[the study of adsorption in HSE06 (starting from r2SCAN's structures)] Dy5Mo(BO3)6 [P-1], (11-1) surface: adsorption energy of H2O by HSE06 = -1.20 eV